Calculated properties

crystal & symmetry & case & theory & remark & ΔH$_{f}$ [eV/atom] & experimental value \\
\hline
Sr$_{2}$MnTeO$_{6}$ & No. 87 & - & DFT (PBEsol) & not the ground state & -2.1 & - \\
Rb$_{3}$Mg$_{2}$Cl$_{7}$ (rubidium magnesium chloride) & No. 139 & - & r²SCAN+rVV10 & - & -2.3 & - \\
Li$_{3}$BrICl & No. 9 & - & PET-OMat-S+D3(BJ) (machine-learned potential) & - & -1.8 & - \\
Ag6TiF12 & R-3 & - & DFT (r2SCAN) & - & -1.9 & - \\
intermetallic MgAg$_{3}$Zn$_{4}$ & No. 71 & - & DFT (r2SCAN) & - & -0.1 & - \\
intermetallic Mg$_{3}$Pd & No. 194 & - & r²SCAN+SOC & doubtful: it includes the strain energy of another functional's geometry & -0.4 & - \\
tricopper germanide (Cu$_{3}$Ge) & No. 221 & - & DFT (PBEsol) & - & 0.0 & - \\
GdGa$_{0.5}$V$_{0.5}$O$_{3}$ & No. 62 & disordered solid solution & r²SCAN+U & - & -3.1 & - \\
Hg$_{7}$P$_{4}$Br$_{6}$ & No. 14 & - & r²SCAN+rVV10 & - & -0.4 & - \\
NiSi2 & Fm-3m & - & PET-OMat-S (machine-learned potential) & - & -0.3 & formation enthalpy = -94.2 kJ/mol (298 K) \\
Zr3VSe8 & R-3m & sheet, 1 layer & r²SCAN+D3(BJ) & doubtful: it includes the strain energy of another functional's geometry & -1.2 & - \\
intermetallic Hf$_{2}$Ni$_{2}$Zn$_{3}$ & No. 12 & - & DFT (r2SCAN) & - & -0.4 & - \\
RbPuSnCl6 & P312 & - & r²SCAN+U & - & -2.0 & - \\
Zr2WN3 & Immm & - & revTPSS & doubtful: it includes the strain energy of another functional's geometry & -1.2 & - \\
Ni2Si & Pnma & - & DFT-LDA & - & -0.6 & formation enthalpy = -34.1 kcal/mol, or -0.493 eV/atom (orthorhombic, 298 K) \\
CuPtPSe$_{2}$ & No. 36 & - & DFT (r2SCAN) & - & -0.4 & - \\
Zr$_{2}$Fe$_{12}$As$_{7}$ (zirconium iron arsenide) & No. 6 & - & DFT (r2SCAN) & - & -0.2 & - \\
FeNbVO$_{6}$ (iron niobium vanadium oxide) & No. 1 & - & BEEF-vdW & - & -2.2 & - \\
CaTm$_{12}$H$_{4}$O$_{11}$F$_{12}$ & No. 156 & - & DFT (r2SCAN) & - & -3.7 & - \\
PbCdTe$_{2}$ (lead cadmium telluride) & No. 156 & - & MACE-MPA-0 (machine-learned potential) & - & -0.4 & - \\
intermetallic YMg$_{8}$Cu$_{4}$ & No. 139 & - & DFT (r2SCAN) & - & -0.1 & - \\
K5US5 & C2/m & - & r²SCAN+rVV10 & - & -1.5 & - \\
ZrTa2WC4 & I-4m2 & - & r²SCAN+SOC & doubtful: it includes the strain energy of another functional's geometry & -0.6 & - \\
Fr$_{2}$ZrS$_{3}$ (francium zirconium sulfide) & No. 63 & - & r²SCAN+rVV10 & - & -1.7 & - \\